Computed values

Mo$_{2}$Si (P$\bar{3}$1m, #162) / PBEsol+DMFT / electronic heat capacity coefficient γ: 3.390 mJ/(mol K²)
CuS$_{10}$Zr$_{5}$ (P1, #1) / r2SCAN / energy above hull: 20 meV/atom / cohesive energy: 5.54 eV/atom / states at Fermi level: 0.37 per eV per atom / unenhanced Sommerfeld coefficient: 13.9 mJ/(mol K²) / density: 3.94 g/cm³
BaGe$_{2}$PtZn (I$\bar{4}$m2, #119) / r2SCAN / energy above hull: 81 meV/atom / cohesive energy: 3.98 eV/atom / states at Fermi level: 0.38 per eV per atom / unenhanced Sommerfeld coefficient: 4.50 mJ/(mol K²) / density: 8.38 g/cm³ / formation energy with spin-orbit coupling: -0.582 eV/atom
Sr2PdAmO6 (P21/c) / r2SCAN / energy above hull: 12 meV/atom / cohesive energy: 5.07 eV/atom / states at Fermi level: 0.04 per eV per atom / unenhanced Sommerfeld coefficient: 0.9 mJ/(mol K²) / density: 7.47 g/cm³ / formation energy with spin-orbit coupling: -2.416 eV/atom
Hf$_{5}$Ru$_{6}$Ta (Immm, #71) / r2SCAN / energy above hull: 12 meV/atom / cohesive energy: 7.24 eV/atom / states at Fermi level: 0.35 per eV per atom / unenhanced Sommerfeld coefficient: 9.8 mJ/(mol K²) / density: 13.98 g/cm³ / formation energy with spin-orbit coupling: -0.790 eV/atom
cubic CaMn$_{7}$O$_{12}$ / r²SCAN+U / energy above hull: 0.0 meV/atom / states at Fermi level: 0.12 per eV per atom / unenhanced Sommerfeld coefficient: 5.8 mJ/(mol K²) / density: 5.08 g/cm³
Cs$_{3}$Ge$_{2}$S$_{4}$ (C2/c, #15) / r²SCAN+rVV10 / energy above hull: 177 meV/atom / cohesive energy: 3.45 eV/atom / states at Fermi level: 0.39 per eV per atom / unenhanced Sommerfeld coefficient: 8.19 mJ/(mol K²) / density: 3.58 g/cm³
GeO$_{5}$SrZr (C2/c, #15), element: Sr / r²SCAN, harmonic / ratio of the lowest phonon gap's upper edge to its lower (1 if there is no gap) by r2SCAN: 1.01 / zero-point energy by r2SCAN: 65.6 meV per atom / vibrational entropy at 298 K by r2SCAN: 169.6 J/(mol K) / mean frequency of Sr's vibrations by r2SCAN: 127 cm⁻¹ / mean force constant of Sr by r2SCAN: 115 N/m / root-mean-square displacement of Sr along one axis at 0 K by r2SCAN: 0.0468 Å